First-principles data

Y(SeO4)F (space group C2/m) | r2SCAN | heat capacity at constant volume (50 K): 26.6 J/(mol K) | heat capacity at constant volume (100 K): 63.7 J/(mol K) | heat capacity at constant volume (200 K): 108.5 J/(mol K) | heat capacity at constant volume (298 K): 130.9 J/(mol K) | heat capacity at constant volume (600 K): 158.9 J/(mol K) | heat capacity at constant volume (1000 K): 168.7 J/(mol K)
ZnTe6O13 (space group R-3) | r2SCAN | heat capacity at constant volume (50 K): 88 J/(mol K) | heat capacity at constant volume (100 K): 196 J/(mol K) | heat capacity at constant volume (200 K): 328 J/(mol K) | heat capacity at constant volume (298 K): 396 J/(mol K) | heat capacity at constant volume (600 K): 466 J/(mol K) | heat capacity at constant volume (1000 K): 486 J/(mol K)
Sr5V3O12F (space group P63/m) | r2SCAN | heat capacity at constant volume (50 K): 94 J/(mol K) | heat capacity at constant volume (100 K): 216 J/(mol K) | heat capacity at constant volume (200 K): 344 J/(mol K) | heat capacity at constant volume (298 K): 407 J/(mol K) | heat capacity at constant volume (600 K): 483 J/(mol K) | heat capacity at constant volume (1000 K): 508 J/(mol K)
Ba3Mo2O9 (space group R-3c) | r2SCAN | heat capacity at constant volume (50 K): 78 J/(mol K) | heat capacity at constant volume (100 K): 148 J/(mol K) | heat capacity at constant volume (200 K): 232 J/(mol K) | heat capacity at constant volume (298 K): 277 J/(mol K) | heat capacity at constant volume (600 K): 325 J/(mol K) | heat capacity at constant volume (1000 K): 340 J/(mol K)